r²SCAN+rVV10 shifted to the HSE06 gap gives monoclinic CsHgGeSe3 (C2/m) a n(0) of 2.40, a high-frequency dielectric constant of 5.74, a real refractive index (589 nm) of 2.60, a long-wavelength birefringence of 0.303, a birefringence at a wavelength of 589 nm of 0.359 and an energy at which direct absorption first reaches 1 per micrometre of 2.49 eV. MACE-MPA-0 (machine-learned potential) gives a free-standing 2D crystal of TaS2 (-1.2% in-plane uniaxial strain perpendicular to the shortest lattice vector) an energy difference ΔE with respect to the unstrained lattice of 1.143 meV atom⁻¹ and a uniaxial membrane stress (negative in compression) of -0.940 N/m. HSE06 gives the (100) surface of tetragonal Ba3ZnON2 (P4/mmm) (terminated by half a layer of Ba2O, with BaZnN2 beneath, from the bulk band edges) (remark: The ionisation energy lies outside the usual range, so it may be wrong) a valence band maximum below the vacuum level of 1.79 eV. r²SCAN+U and HSE06 gives monoclinic CeZrF7 (P2_1) a second-order elastic constant C46 of 2.5 GPa.